DFT results

We ran r²SCAN+rVV10 on PbSn3O8 in Cmmm and found that its volume of the conventional unit cell (24 atoms) is 298.9 Å³ and its volume per atom is 12.46 Å³.
When ordered Sn0.5Ge1.5Pb3 in I-4m2 is calculated with DFT-PBEsol, the volume of the conventional unit cell (20 atoms) is 696.8 Å³.
When La2H4S in R-3m is calculated with DFT (r2SCAN), the volume of the conventional unit cell (hexagonal axes, Z = 3) is 308.9 Å³.
We ran GFN1-xTB (tight binding) on Al2GaP3 in C222 and found that its volume of the conventional unit cell (24 atoms) is 522.0 Å³.
When La2IO6Cl in P1 is calculated with DFT (r2SCAN), the volume of the conventional unit cell is 164.4 Å³, the number of atoms in the cell is 10 and the volume per atom is 16.44 Å³.
When SrIrPdSi2 in I-4m2 is calculated with DFT (r2SCAN), the volume of the conventional unit cell is 181.2 Å³, the number of formula units Z is 2 and the volume per atom is 18.12 Å³.
We ran DFT (LDA) on Ge2S5SbSc in P3m1 and found that its volume of the conventional unit cell (9 atoms) is 183.8 Å³.
We ran DFT (r2SCAN) on Tl3Sc(AsO4)2 in P-3m1 and found that its volume of the conventional unit cell is 227.2 Å³ and its number of atoms in the cell is 14.
When CoB (cobalt monoboride) in Pnma is calculated with DFT (LDA), the volume of the conventional unit cell (Z = 4) is 58.95 Å³.
We ran PBE+D3 on AlB5P6 in Amm2 and found that its volume of the conventional unit cell is 416.5 Å³ and its number of atoms in the cell is 24.
We ran DFT-PBEsol on AlN2Ti in P-4m2 and found that its volume of the conventional unit cell (4 atoms) is 45.04 Å³.
We ran SevenNet-l3i5 (machine-learned potential) on ZrAuIn in P63mc and found that its volume of the conventional unit cell (6 atoms) is 129.5 Å³.
We ran PET-OMat-S (machine-learned potential) on FeS2Se2Ti2 in C2/m and found that its volume of the conventional unit cell is 242.0 Å³, its number of atoms in the cell is 14 and its volume per atom is 17.28 Å³.
We ran DFT (r2SCAN) on Fe3PdN in Pm-3m and found that its volume of the conventional unit cell (Z = 1) is 56.90 Å³.
When H4K2Mg in I4/mmm is calculated with DFT (r2SCAN), the volume of the conventional unit cell is 218.5 Å³ and the number of atoms in the cell is 14.
When Co2Re5 in R-3m is calculated with DFT (r2SCAN), the volume of the conventional unit cell (hexagonal axes, Z = 3) is 291.7 Å³.
We ran PET-OMAD-S (machine-learned potential) on BaGeF6 (barium hexafluorogermanate) in R-3m and found that its volume of the conventional unit cell (hexagonal axes) is 331.1 Å³, its number of atoms in the cell is 24 and its volume per atom is 13.80 Å³.
When AlCu3Pt4 in I4/mmm is calculated with EAM (force field) (remark: doubtful: it relaxed to a cell whose proportions differ from the given one's by over 8%), the volume of the conventional unit cell is 214.2 Å³ and the number of atoms in the cell is 16.
When WP2 (tungsten diphosphide) in C2/m is calculated with DFT (r2SCAN), the volume of the conventional unit cell (Z = 4) is 176.4 Å³ and the volume per atom is 14.70 Å³.
When olivine-type GeMg2Se4 is calculated with r²SCAN+rVV10, the volume of the conventional unit cell (Z = 4) is 661.6 Å³.
When CaNpVO6 in P21/c is calculated with r²SCAN+U, the volume of the conventional unit cell (Z = 4) is 495.7 Å³ and the volume per atom is 13.77 Å³.
When CoMg2O3 in Immm is calculated with SevenNet-0 (machine-learned potential) (remark: not the ground state), the volume of the conventional unit cell is 115.8 Å³ and the number of atoms in the cell is 12.
When LiNaRbSb in R3m is calculated with mBEEF, the volume of the conventional unit cell (hexagonal axes) is 422.8 Å³ and the number of atoms in the cell is 12.
We ran DFT (r2SCAN) on K3RbBeP2 in R3m and found that its volume of the conventional unit cell (hexagonal axes, 21 atoms) is 696.8 Å³ and its volume per atom is 33.18 Å³.